Computed values

- MgPb4S2Se3 (Cm), indium incorporated on the lead sublattice (In(Pb)) (site 4 of 4), 1-in-12 replacement: r²SCAN+SOC (remark: doubtful: it includes the strain energy of another functional's geometry) substitution energy 0.34 eV
- intermetallic Ga5AlSn (P4/mmm): DFT-r2SCAN permittivity at 633 nm (ε1) -52, permittivity at 633 nm (ε2) 23
- Hf3Ti2Rh3 (P63/mcm): DFT-r2SCAN states at the Fermi level per eV per atom of its element (Hf 5d) 0.84, states at the Fermi level per eV per atom of its element (Ti 3d) 1.22, states at the Fermi level per eV per atom of its element (Rh 4d) 0.21
- BaLa2(TeO6)(O2) (P-1): DFT-r2SCAN electrons per atom (filled shells, Ba 5p) 5.9, band centre from the valence band top (filled shells, Ba 5p) -11.30 eV, electrons per atom (filled shells, La 5d) 1.1, band centre from the valence band top (filled shells, La 5d) -2.83 eV, electrons per atom (filled shells, La 4f) 0.2, band centre from the valence band top (filled shells, La 4f) -1.93 eV
- Cu2MoO4 (copper molybdenum oxide) (Fddd), oxygen monovacancy (V(O)), in the growth regime where the defect forms most readily: r²SCAN with HSE06 band edges formation energy with Fermi level in mid gap 2.52 eV
- BaCu2SnS4 (barium copper tin sulfide) (P3_121), self-trapped hole polaron: DFT-r2SCAN (remark: no self-trapped carrier was found) trapping energy 0.00 eV
- double perovskite NaLaMgTeO6: r²SCAN+rVV10 magnetic moment 0.00 μB/atom
- intermetallic Sc2TiPt3 (Immm): DFT-r2SCAN absorption of a small sphere in water (400 to 700 nm) 16 μm²/μm³, absorption of a small sphere in water (700 to 1350 nm) 5.0 μm²/μm³
- Ba4Cd2BiAs3 (barium cadmium bismuth arsenide) (Cm): DFT-HSE06 calculated band gap 0.58 eV
- InO (indium oxide) (I4/mmm): DFT-r2SCAN density 5.97 g/cm³, energy above competing phases -5 meV/atom, cohesive energy 4.17 eV/atom
- MgI2 (magnesium iodide) (R-3m): rev-vdW-DF2 lowest optical phonon at the zone centre (negative if imaginary) 63.11 cm⁻¹, mean lattice thermal conductivity at 300 K 2.612 W/(m K), lattice thermal conductivity across the c axis at 300 K 3.598 W/(m K), mean lattice thermal conductivity at 300 K with a single isotope of each element 2.615 W/(m K)
- amorphous ZnSnO (atomic ratio Zn:Sn:O = 20:20:60), chlorine in an interstitial position (Cl(i)): DFT-HSE06 (remark: this method missed its lab check; a learned potential made the glass; often inside a band) standard deviation over sites of the vertical level above valence band (charge 0 to -1) 0.19 eV
- TlTc(SO4)2 (R-3): DFT-r2SCAN sizes of spin moments (with spin-orbit coupling, Tc) 1.23 μB, net spin moment (with spin-orbit coupling) 2.00 μB per formula unit
- intermetallic Y3RhAg2 (Cmmm): DFT-r2SCAN formation energy -0.50 eV/atom
- intermetallic Sr3Au2Al7 (R-3m): DFT-r2SCAN unscreened plasma energy of free electrons 4.55 eV, least unscreened plasma energy over polarisations 3.79 eV, lowest plasmon 12.41 eV, plasmonic quality −ε1/ε2 at 633 nm 0.43, sunlight absorbed by an opaque piece 35 %, daylight through a 10 nm film 25 %
- MnCr2F8 (manganese chromium fluoride) (I-42m): r²SCAN+U isochoric specific heat at 298 K 0.718 J/(g K)